crystal & symmetry & theory & result \\
\hline
CaMg₃Pt & P2₁/m, monoclinic & r²SCAN & states at the Fermi level per eV per atom of its element (Ca 3d) 0.44; states at the Fermi level per eV per atom of its element (Pt 5d) 0.14 \\
PrAs & P4/mmm & r2SCAN+rVV10 & states at the Fermi level per eV per atom of its element (Pr 5d) 0.37; states at the Fermi level per eV per atom of its element (As 4s) 0.007; states at the Fermi level per eV per atom of its element (As 4p) 0.13 \\
Ni₂RuY₆ & Immm, orthorhombic & r²SCAN & states at the Fermi level per eV per atom of its element (Y 4d) 0.92; states at the Fermi level per eV per atom of its element (Ni 3d) 0.49; states at the Fermi level per eV per atom of its element (Ru 4d) 0.39 \\
ScNi6Ga6 & Immm & r²SCAN & states at the Fermi level per eV per atom of its element (Sc 3d) 0.72; states at the Fermi level per eV per atom of its element (Ni 3d) 0.63; states at the Fermi level per eV per atom of its element (Ga 4s) 0.039; states at the Fermi level per eV per atom of its element (Ga 4p) 0.34 \\
Sr3Mg4In4 & Immm & r²SCAN & states at the Fermi level per eV per atom of its element (Sr 4d) 0.63; states at the Fermi level per eV per atom of its element (In 5s) 0.018; states at the Fermi level per eV per atom of its element (In 5p) 0.94 \\
Au₃Ca₄Ga & Pmm2, orthorhombic & r²SCAN & states at the Fermi level per eV per atom of its element (Ca 3d) 0.51; states at the Fermi level per eV per atom of its element (Au 5d) 0.051; states at the Fermi level per eV per atom of its element (Ga 4s) 0.028; states at the Fermi level per eV per atom of its element (Ga 4p) 1.21 \\
Zr3IrAl3 & Cmcm & r²SCAN & states at the Fermi level per eV per atom of its element (Zr 4d) 0.83; states at the Fermi level per eV per atom of its element (Ir 5d) 0.49; states at the Fermi level per eV per atom of its element (Al 3p) 0.17 \\
La₂Ni₄RhSb₃ & P-4m2, tetragonal & r²SCAN & states at the Fermi level per eV per atom of its element (La 5d) 0.65; states at the Fermi level per eV per atom of its element (La 4f) 0.11; states at the Fermi level per eV per atom of its element (Ni 3d) 0.98; states at the Fermi level per eV per atom of its element (Rh 4d) 2.00; states at the Fermi level per eV per atom of its element (Sb 5s) 0.028; states at the Fermi level per eV per atom of its element (Sb 5p) 0.44 \\
BiMg₄NSb & Cmcm, orthorhombic & r²SCAN & states at the Fermi level per eV per atom of its element (Bi 6s) 0.007; states at the Fermi level per eV per atom of its element (Bi 6p) 1.22; states at the Fermi level per eV per atom of its element (Sb 5s) 0.009; states at the Fermi level per eV per atom of its element (Sb 5p) 1.06; states at the Fermi level per eV per atom of its element (N 2p) 0.25 \\
Cs2Au3H6 & C2/m & r²SCAN & states at the Fermi level per eV per atom of its element (Au 5d) 0.029; states at the Fermi level per eV per atom of its element (H 1s) 0.018 \\
CaNi₂P₄ & Fddd, orthorhombic & r²SCAN & states at the Fermi level per eV per atom of its element (Ca 3d) 0.14; states at the Fermi level per eV per atom of its element (Ni 3d) 0.52; states at the Fermi level per eV per atom of its element (P 3p) 0.23 \\
AgRh₄Y & F-43m, cubic & r²SCAN & states at the Fermi level per eV per atom of its element (Y 4d) 0.23; states at the Fermi level per eV per atom of its element (Rh 4d) 1.43; states at the Fermi level per eV per atom of its element (Ag 4d) 0.077 \\
PtZn₈ & I4/mmm, tetragonal & r²SCAN & states at the Fermi level per eV per atom of its element (Pt 5d) 0.12; states at the Fermi level per eV per atom of its element (Zn 3d) 0.007 \\
Au₁₁LaPt & C2/m, monoclinic & r²SCAN & states at the Fermi level per eV per atom of its element (La 5d) 0.50; states at the Fermi level per eV per atom of its element (La 4f) 0.074; states at the Fermi level per eV per atom of its element (Pt 5d) 0.36; states at the Fermi level per eV per atom of its element (Au 5d) 0.080 \\
ScZr₇ & Fm-3m, cubic & r²SCAN & states at the Fermi level per eV per atom of its element (Sc 3d) 0.82; states at the Fermi level per eV per atom of its element (Zr 4d) 1.25 \\
C₂In₂Nb₃Ta & P3m1, trigonal & r²SCAN & states at the Fermi level per eV per atom of its element (Ta 5d) 0.65; states at the Fermi level per eV per atom of its element (Nb 4d) 0.72; states at the Fermi level per eV per atom of its element (In 5s) 0.004; states at the Fermi level per eV per atom of its element (In 5p) 0.14; states at the Fermi level per eV per atom of its element (C 2p) 0.065 \\